C₈H₁₂CoN₂O₄S (space group Pmc2₁, orthorhombic); r2SCAN+rVV10; volume: 9 Å³ per atom
SrCuAg (space group P6̄m2, hexagonal); r2SCAN; interband ε2 (0.5 eV): 38; interband ε2 (0.75 eV): 19; interband ε2 (1 eV): 7.8; interband ε2 (1.25 eV): 12; interband ε2 (1.5 eV): 16; interband ε2 (2 eV): 12
Y₃Ag₂Al₃ (space group Cmcm, orthorhombic); r2SCAN; density: 5.22 g/cm³; energy above competing phases: 25 meV/atom; cohesive energy: 4.07 eV/atom; states at Fermi level: 0.57 per eV per atom
SrMgIn3 (space group I-4m2); r2SCAN; unscreened plasma energy of free electrons: 4.26 eV; least unscreened plasma energy over polarisations: 3.10 eV; lowest plasmon: 11.06 eV; sunlight absorbed by an opaque piece: 42 %; daylight through a 10 nm film: 18 %; width of hyperbolic range: 0.30 eV
ThOSe (space group P4/nmm), holes; HSE06 with spin–orbit coupling; highest power factor over relaxation time (with a coefficient of at least 100 microvolt per K, 300 K): 2.5 ×10¹⁰ W/(m K² s); highest power factor over relaxation time (with a coefficient of at least 100 microvolt per K, 600 K): 13 ×10¹⁰ W/(m K² s)
Na₂MnNpSe₄ (space group P2/m, monoclinic); r2SCAN; volume: 24 Å³ per atom
Pt₅Se₄ (space group P2₁/c, monoclinic); PBE; energy of formation: -0.3 eV per atom [observed: formation enthalpy = -63.4 kcal/mol (298 K)]
CaGdTh(PO₄)₃ (space group P1, triclinic); r2SCAN; bulk modulus: 119 GPa
Zn₂VN₃ (space group Cmc2₁, orthorhombic), Zn-site vacancy (v_Zn); HSE06 (remark: further charges may be stable); transition level above valence band (+4/+3): 0.72 eV; transition level below conduction band (+4/+3): 1.62 eV; transition level above valence band (+3/-2): 0.79 eV; transition level below conduction band (+3/-2): 1.55 eV
ZnWO4 (space group P2/c); PBEsol; lowest optical phonon at the zone centre (negative if imaginary): 87.31 cm⁻¹
Mg₂C (space group Fm3̄m, cubic), (110) plane strained biaxially by +0.75%; AK13; calculated band gap: 1.2 eV
CrV₂MoN₄ (space group P3̄m1, trigonal), P3̄m1 chemical order, 18% hetero-pairs; RPA@r2SCAN; energy relative to the P3m1 order with 9% unlike pairs: -45.91 meV/atom